Simulation summary

formula; space group; theory; result
Ag3CsS2; C2/m, #12; r2SCAN + spin-orbit coupling; "valence spin splitting 0.00 meV; valence spin splitting coefficient α 0.00 eV Å; conduction spin splitting 0.00 meV; conduction spin splitting coefficient α 0.00 eV Å"
C5H6N4O; P2_1, #4; r2SCAN + spin-orbit coupling; "valence spin splitting 0.00 meV; conduction spin splitting 0.00 meV"
CuSe3SnY; P2_1/m, #11; r2SCAN + spin-orbit coupling; "valence spin splitting 0.00 meV; valence spin splitting coefficient α 0.00 eV Å; conduction spin splitting 0.00 meV; conduction spin splitting coefficient α 0.00 eV Å"
C10H6CaN4O4; I4_1/amd, #141; r2SCAN + spin-orbit coupling; "valence spin splitting 0.00 meV; valence spin splitting coefficient α 0.00 eV Å; conduction spin splitting 0.00 meV; conduction spin splitting coefficient α 0.00 eV Å"
Al(C4O4)(OH)·3H2O; P-1; r2SCAN + spin-orbit coupling; "valence spin splitting 0.00 meV; valence spin splitting coefficient α 0.00 eV Å; conduction spin splitting 0.00 meV; conduction spin splitting coefficient α 0.00 eV Å"
CeHf7O16; P1, #1; r2SCAN + spin-orbit coupling; "valence spin splitting 2 meV; valence spin splitting coefficient α 0.06 eV Å; conduction spin splitting 12 meV"
BaHfS4Sr; I4mm, #107; r2SCAN + spin-orbit coupling; "valence spin splitting 0.00 meV; conduction spin splitting 0.00 meV"
F8Li6Zn; Fm-3m, #225; r2SCAN + spin-orbit coupling; "valence spin splitting 0.00 meV; valence spin splitting coefficient α 0.00 eV Å; conduction spin splitting 0.00 meV; conduction spin splitting coefficient α 0.00 eV Å"
2H-AlAuO2; P6_3/mmc, #194; r2SCAN + spin-orbit coupling; "valence spin splitting 0.00 meV; valence spin splitting coefficient α 0.00 eV Å; conduction spin splitting 0.00 meV; conduction spin splitting coefficient α 0.00 eV Å"
AuClI2Rb4; P2/m, #10; r2SCAN + spin-orbit coupling; "valence spin splitting 0.00 meV; valence spin splitting coefficient α 0.00 eV Å; conduction spin splitting 0.00 meV; conduction spin splitting coefficient α 0.00 eV Å"
AlH6Na2Rb; R3, #146; r2SCAN + spin-orbit coupling; "valence spin splitting 3 meV; conduction spin splitting 0.00 meV"
AgHI2; Pccm; r2SCAN + spin-orbit coupling; "valence spin splitting 0.00 meV; valence spin splitting coefficient α 0.00 eV Å; conduction spin splitting 0.00 meV; conduction spin splitting coefficient α 0.00 eV Å"
KSeO2Cl; P21/m; r2SCAN + spin-orbit coupling; "valence spin splitting 0.00 meV; valence spin splitting coefficient α 0.00 eV Å; conduction spin splitting 0.00 meV; conduction spin splitting coefficient α 0.00 eV Å"
F6RbScZn; Imma, #74; r2SCAN + spin-orbit coupling; "valence spin splitting 0.00 meV; valence spin splitting coefficient α 0.00 eV Å; conduction spin splitting 0.00 meV; conduction spin splitting coefficient α 0.00 eV Å"